Calculated properties

| crystal | space group | method | unit cell volume (Z = 4) [Å³] |
|---|---|---|---|
| CSe₂ | C2/c | HSE06+D3(BJ) | 338.8 |